Simulation summary

We ran r²SCAN on FeCoPd3 [P21/m] and found that its plasma frequency is 5.11 eV, its rms Fermi velocity is 4.86 ×10⁵ m/s, its resistivity times mean free path is 12.6 ×10⁻¹⁶ Ω m², its lowest plasma frequency is 4.97 eV, its highest plasma frequency is 5.21 eV and its resistivity times mean free path along best axis is 11.9 ×10⁻¹⁶ Ω m².
When orthorhombic Ti12SnBi3 [Pmmm, No. 47] is calculated with r²SCAN, the plasma frequency is 2.50 eV, the rms Fermi velocity is 2.41 ×10⁵ m/s, the resistivity times mean free path is 22.0 ×10⁻¹⁶ Ω m², the lowest plasma frequency is 2.48 eV, the highest plasma frequency is 2.50 eV and the resistivity times mean free path along best axis is 21.6 ×10⁻¹⁶ Ω m².
We ran r²SCAN on monoclinic Ba2Mg3Sn4 [C2/m, No. 12] and found that its plasma frequency is 1.91 eV, its rms Fermi velocity is 3.74 ×10⁵ m/s, its resistivity times mean free path is 54.9 ×10⁻¹⁶ Ω m², its lowest plasma frequency is 1.52 eV, its highest plasma frequency is 2.08 eV and its resistivity times mean free path along best axis is 42.7 ×10⁻¹⁶ Ω m².
We ran r²SCAN+rVV10 on orthorhombic Sr2RhIrGe2 [Ibam, No. 72] and found that its plasma frequency is 3.20 eV, its rms Fermi velocity is 4.53 ×10⁵ m/s, its resistivity times mean free path is 22.5 ×10⁻¹⁶ Ω m², its lowest plasma frequency is 2.80 eV, its highest plasma frequency is 3.82 eV and its resistivity times mean free path along best axis is 16.3 ×10⁻¹⁶ Ω m².
When TaNiAl [Amm2] is calculated with r²SCAN, the plasma frequency is 1.88 eV, the rms Fermi velocity is 1.60 ×10⁵ m/s, the resistivity times mean free path is 24.1 ×10⁻¹⁶ Ω m², the lowest plasma frequency is 1.30 eV, the highest plasma frequency is 2.11 eV and the resistivity times mean free path along best axis is 19.2 ×10⁻¹⁶ Ω m².
We ran r²SCAN on orthorhombic ZrFeAl [Amm2, No. 38] and found that its plasma frequency is 2.38 eV, its rms Fermi velocity is 2.34 ×10⁵ m/s, its resistivity times mean free path is 22.3 ×10⁻¹⁶ Ω m², its lowest plasma frequency is 2.25 eV, its highest plasma frequency is 2.48 eV and its resistivity times mean free path along best axis is 20.1 ×10⁻¹⁶ Ω m².
We ran r²SCAN on monoclinic Sr3Cu2Ag4 [C2/m, No. 12] and found that its plasma frequency is 4.90 eV, its rms Fermi velocity is 8.17 ×10⁵ m/s, its resistivity times mean free path is 17.3 ×10⁻¹⁶ Ω m², its lowest plasma frequency is 3.86 eV, its highest plasma frequency is 5.37 eV and its resistivity times mean free path along best axis is 14.8 ×10⁻¹⁶ Ω m².
We ran r²SCAN on tetragonal NiAlON [P4/nmm, No. 129] and found that its plasma frequency is 1.37 eV, its rms Fermi velocity is 2.17 ×10⁵ m/s, its resistivity times mean free path is 65.3 ×10⁻¹⁶ Ω m², its lowest plasma frequency is 0.72 eV, its highest plasma frequency is 1.60 eV and its resistivity times mean free path along best axis is 48.2 ×10⁻¹⁶ Ω m².
When tetragonal Sc4NiRu [P4/mmm, No. 123] is calculated with r²SCAN, the plasma frequency is 2.50 eV, the rms Fermi velocity is 3.14 ×10⁵ m/s, the resistivity times mean free path is 27.2 ×10⁻¹⁶ Ω m², the lowest plasma frequency is 1.96 eV, the highest plasma frequency is 2.73 eV and the resistivity times mean free path along best axis is 23.6 ×10⁻¹⁶ Ω m².
We ran r²SCAN on ZrRu3Ga2 [P4/mmm] and found that its plasma frequency is 5.46 eV, its rms Fermi velocity is 5.52 ×10⁵ m/s, its resistivity times mean free path is 10.2 ×10⁻¹⁶ Ω m², its lowest plasma frequency is 5.10 eV, its highest plasma frequency is 5.63 eV and its resistivity times mean free path along best axis is 10.2 ×10⁻¹⁶ Ω m².
We ran r²SCAN on cubic CaSi2 [P4332, No. 212] and found that its plasma frequency is 1.73 eV, its rms Fermi velocity is 2.95 ×10⁵ m/s and its resistivity times mean free path is 56.4 ×10⁻¹⁶ Ω m².
We ran r²SCAN on ScMg4Au5 [P4/mmm] and found that its plasma frequency is 6.75 eV, its rms Fermi velocity is 9.58 ×10⁵ m/s, its resistivity times mean free path is 10.8 ×10⁻¹⁶ Ω m², its lowest plasma frequency is 6.38 eV, its highest plasma frequency is 6.93 eV and its resistivity times mean free path along best axis is 10.0 ×10⁻¹⁶ Ω m².
When tetragonal Y2CuAl8 [P4/mmm, No. 123] is calculated with r²SCAN, the plasma frequency is 4.87 eV, the rms Fermi velocity is 6.99 ×10⁵ m/s, the resistivity times mean free path is 16.4 ×10⁻¹⁶ Ω m², the lowest plasma frequency is 3.57 eV, the highest plasma frequency is 5.41 eV and the resistivity times mean free path along best axis is 13.8 ×10⁻¹⁶ Ω m².
We ran r²SCAN on SrAuGa2Ge [Imm2] and found that its plasma frequency is 4.89 eV, its rms Fermi velocity is 7.89 ×10⁵ m/s, its resistivity times mean free path is 17.0 ×10⁻¹⁶ Ω m², its lowest plasma frequency is 4.18 eV, its highest plasma frequency is 5.92 eV and its resistivity times mean free path along best axis is 11.6 ×10⁻¹⁶ Ω m².
We ran r²SCAN on monoclinic NiPS [P21/c, No. 14] and found that its plasma frequency is 2.96 eV, its rms Fermi velocity is 3.43 ×10⁵ m/s, its resistivity times mean free path is 23.3 ×10⁻¹⁶ Ω m², its lowest plasma frequency is 2.68 eV, its highest plasma frequency is 3.40 eV and its resistivity times mean free path along best axis is 18.7 ×10⁻¹⁶ Ω m².
When monoclinic Sc2Ti3Sn4 [P21/c, No. 14] is calculated with r²SCAN, the plasma frequency is 1.93 eV, the rms Fermi velocity is 2.51 ×10⁵ m/s, the resistivity times mean free path is 36.1 ×10⁻¹⁶ Ω m², the lowest plasma frequency is 1.77 eV, the highest plasma frequency is 2.03 eV and the resistivity times mean free path along best axis is 33.3 ×10⁻¹⁶ Ω m².
When tetragonal In3Ga5 [P4/mmm, No. 123] is calculated with r²SCAN, the plasma frequency is 10.07 eV, the rms Fermi velocity is 14.8 ×10⁵ m/s, the resistivity times mean free path is 7.55 ×10⁻¹⁶ Ω m², the lowest plasma frequency is 9.53 eV, the highest plasma frequency is 10.33 eV and the resistivity times mean free path along best axis is 7.14 ×10⁻¹⁶ Ω m².
We ran r²SCAN on Nb3WMo2 [Imma] and found that its plasma frequency is 7.62 eV, its rms Fermi velocity is 8.26 ×10⁵ m/s, its resistivity times mean free path is 7.29 ×10⁻¹⁶ Ω m², its lowest plasma frequency is 7.03 eV, its highest plasma frequency is 8.13 eV and its resistivity times mean free path along best axis is 6.48 ×10⁻¹⁶ Ω m².
We ran r²SCAN on tetragonal ZrPt9In2 [P4/mmm, No. 123] and found that its plasma frequency is 3.58 eV, its rms Fermi velocity is 3.73 ×10⁵ m/s, its resistivity times mean free path is 16.0 ×10⁻¹⁶ Ω m², its lowest plasma frequency is 3.44 eV, its highest plasma frequency is 3.65 eV and its resistivity times mean free path along best axis is 15.1 ×10⁻¹⁶ Ω m².
When CaPd2Au10 [Fmmm] is calculated with r²SCAN, the plasma frequency is 5.03 eV, the rms Fermi velocity is 7.85 ×10⁵ m/s, the resistivity times mean free path is 16.2 ×10⁻¹⁶ Ω m², the lowest plasma frequency is 4.39 eV, the highest plasma frequency is 5.41 eV and the resistivity times mean free path along best axis is 14.5 ×10⁻¹⁶ Ω m².
When tetragonal ScAgIn2 [P4/mmm, No. 123] is calculated with r²SCAN, the plasma frequency is 5.80 eV, the rms Fermi velocity is 7.00 ×10⁵ m/s, the resistivity times mean free path is 10.9 ×10⁻¹⁶ Ω m², the lowest plasma frequency is 5.52 eV, the highest plasma frequency is 5.94 eV and the resistivity times mean free path along best axis is 10.3 ×10⁻¹⁶ Ω m².
When orthorhombic Y3Ir2Si3 [Cmcm, No. 63] is calculated with r²SCAN, the plasma frequency is 2.18 eV, the rms Fermi velocity is 2.74 ×10⁵ m/s, the resistivity times mean free path is 29.7 ×10⁻¹⁶ Ω m², the lowest plasma frequency is 1.74 eV, the highest plasma frequency is 2.71 eV and the resistivity times mean free path along best axis is 20.0 ×10⁻¹⁶ Ω m².
We ran r²SCAN on YAu2Cd [Fm-3m] and found that its plasma frequency is 6.72 eV, its rms Fermi velocity is 8.65 ×10⁵ m/s and its resistivity times mean free path is 9.95 ×10⁻¹⁶ Ω m².
We ran r²SCAN on CsCl-type LuPd and found that its plasma frequency is 7.10 eV, its rms Fermi velocity is 8.57 ×10⁵ m/s and its resistivity times mean free path is 8.46 ×10⁻¹⁶ Ω m².
When monoclinic MnAs4 [C2/m, No. 12] is calculated with r²SCAN, the plasma frequency is 2.56 eV, the rms Fermi velocity is 3.85 ×10⁵ m/s, the resistivity times mean free path is 33.0 ×10⁻¹⁶ Ω m², the lowest plasma frequency is 1.17 eV, the highest plasma frequency is 3.42 eV and the resistivity times mean free path along best axis is 19.0 ×10⁻¹⁶ Ω m².
When orthorhombic ScZrPt2 [Amm2, No. 38] is calculated with r²SCAN, the plasma frequency is 4.09 eV, the rms Fermi velocity is 4.57 ×10⁵ m/s, the resistivity times mean free path is 14.3 ×10⁻¹⁶ Ω m², the lowest plasma frequency is 3.59 eV, the highest plasma frequency is 4.46 eV and the resistivity times mean free path along best axis is 12.8 ×10⁻¹⁶ Ω m².
We ran r²SCAN on AgPtAsO6 [P-31c] and found that its plasma frequency is 0.84 eV, its rms Fermi velocity is 1.26 ×10⁵ m/s, its resistivity times mean free path is 95.0 ×10⁻¹⁶ Ω m², its lowest plasma frequency is 0.68 eV, its highest plasma frequency is 0.91 eV and its resistivity times mean free path along best axis is 82.8 ×10⁻¹⁶ Ω m².
We ran r²SCAN on tetragonal Mn6Ge2N [P-4m2, No. 115] and found that its plasma frequency is 2.19 eV, its rms Fermi velocity is 2.27 ×10⁵ m/s, its resistivity times mean free path is 27.1 ×10⁻¹⁶ Ω m², its lowest plasma frequency is 0.99 eV, its highest plasma frequency is 2.59 eV and its resistivity times mean free path along best axis is 19.8 ×10⁻¹⁶ Ω m².
We ran r²SCAN on monoclinic Y2ScIn [P21/m, No. 11] and found that its plasma frequency is 1.37 eV, its rms Fermi velocity is 1.79 ×10⁵ m/s, its resistivity times mean free path is 50.9 ×10⁻¹⁶ Ω m², its lowest plasma frequency is 1.08 eV, its highest plasma frequency is 1.49 eV and its resistivity times mean free path along best axis is 42.2 ×10⁻¹⁶ Ω m².
When monoclinic Sc2TaC3 [C2/m, No. 12] is calculated with r²SCAN, the plasma frequency is 4.75 eV, the rms Fermi velocity is 5.10 ×10⁵ m/s, the resistivity times mean free path is 11.8 ×10⁻¹⁶ Ω m², the lowest plasma frequency is 4.45 eV, the highest plasma frequency is 4.97 eV and the resistivity times mean free path along best axis is 10.6 ×10⁻¹⁶ Ω m².
When LaMgRu [P-62m] is calculated with r²SCAN, the plasma frequency is 2.79 eV, the rms Fermi velocity is 3.07 ×10⁵ m/s, the resistivity times mean free path is 21.2 ×10⁻¹⁶ Ω m², the lowest plasma frequency is 2.32 eV, the highest plasma frequency is 3.54 eV and the resistivity times mean free path along best axis is 13.9 ×10⁻¹⁶ Ω m².
When orthorhombic Pd8ZnAl2 [Immm, No. 71] is calculated with r²SCAN, the plasma frequency is 4.35 eV, the rms Fermi velocity is 5.36 ×10⁵ m/s, the resistivity times mean free path is 15.7 ×10⁻¹⁶ Ω m², the lowest plasma frequency is 3.94 eV, the highest plasma frequency is 4.67 eV and the resistivity times mean free path along best axis is 13.9 ×10⁻¹⁶ Ω m².